Simulation summary

rigid-ion Morse (force field) run on SnZrSr2O6 in Fm-3m, no. 225 finished: volume of the conventional unit cell (40 atoms) = 556.5 Å³
SCAN run on Be2MgP2 in P-3m1, no. 164 finished: unit cell volume = 70.78 Å³, number of atoms in the cell = 5, volume per atom = 14.16 Å³
r2SCAN+rVV10 run on NiCoIn2Sb2 in R3m, no. 160 finished: conventional cell volume (hexagonal axes) = 348.6 Å³, number of formula units Z = 3
SevenNet-l3i5 (machine-learned potential) run on Al3PdRh2Zr3 in P-62m, no. 189 finished: cell volume V = 158.5 Å³, number of atoms in the cell = 9, volume per atom = 17.61 Å³
DFT (PBE) run on InMn2NaS4 in I-42m, no. 121 finished: cell volume V (Z = 2) = 380.9 Å³
r2SCAN meta-GGA run on Zr2PbCaS6 in Pmm2, no. 25 (remark: doubtful: it relaxed to a cell whose proportions differ from the given one's by over 8%) finished: cell volume = 267.4 Å³, number of formula units Z = 1
PET-MAD-S 1.6 (machine-learned potential) run on NbTaZrN3 in C2, no. 5 finished: conventional cell volume = 135.6 Å³, number of formula units Z = 2
r2SCAN meta-GGA run on AgAl3 in I4/mmm finished: unit cell volume = 132.0 Å³, number of atoms in the cell = 8
r2SCAN meta-GGA run on PtCo7 in P-3m1, no. 164 finished: volume of the unit cell (16 atoms) = 182.1 Å³, volume per atom = 11.38 Å³
r2SCAN meta-GGA run on LiCa3OsO6 in R-3c finished: cell volume (hexagonal axes, Z = 6) = 797.3 Å³
SevenNet-l3i5 (machine-learned potential) run on CdAlInTe4 in I-4 finished: unit cell volume (14 atoms) = 495.3 Å³
DFT-LDA run on SnSi3O8 in C2/m finished: cell volume V = 208.1 Å³, number of formula units Z = 2, volume per atom = 8.672 Å³
r2SCAN meta-GGA run on Ti3S in Cmcm, no. 63 finished: unit cell volume = 240.3 Å³, number of atoms in the cell = 16
DFT (PBE) run on tetragonal GeS2 in I-42d finished: volume of the unit cell (12 atoms) = 300.8 Å³, volume per atom = 25.06 Å³
DFT (PBEsol) run on nickel in Im-3m, no. 229 finished: cell volume V = 20.97 Å³, number of atoms in the cell = 2
r2SCAN meta-GGA run on SnIn2Cd in P4/mmm, no. 123 finished: unit cell volume (4 atoms) = 102.4 Å³, volume per atom = 25.60 Å³
EAM (force field) run on PdTi2Zr in P4/mmm, no. 123 (remark: doubtful: it relaxed to a cell whose proportions differ from the given one's by over 8%) finished: conventional cell volume = 74.05 Å³, number of atoms in the cell = 4, volume per atom = 18.51 Å³
DFT (PBEsol) run on Ni2Pt2GeSi3 in Pm, no. 6 finished: unit-cell volume = 108.9 Å³, number of formula units Z = 1
CHGNet 0.3.0 (machine-learned potential) run on elemental iron in Fm-3m, no. 225 finished: unit cell volume (4 atoms) = 42.72 Å³
DFT-LDA run on tin(IV) oxide in Fddd, no. 70 finished: cell volume = 322.0 Å³, number of formula units Z = 8
Stillinger-Weber (force field) run on Cd5HgS3Te3 in Cm finished: unit cell volume = 698.5 Å³, number of formula units Z = 2
r2SCAN meta-GGA run on Y4N2Te3 in C2/m, no. 12 finished: cell volume V (Z = 2) = 456.8 Å³
PET-OMAD-S (machine-learned potential) run on Hg2STe in P3m1, no. 156 finished: cell volume V = 119.5 Å³, number of formula units Z = 1, volume per atom = 29.87 Å³
MACE-MPA-0 (machine-learned potential) run on NbTiHf2N4 in P2/m, no. 10 finished: conventional cell volume = 88.19 Å³, number of formula units Z = 1